Computed values

CdNaO4V (space group Cmcm) / r2SCAN / E_above_hull: 0.0 meV/atom / cohesion energy: 4.80 eV per atom / mass density: 4.44 g/cm^3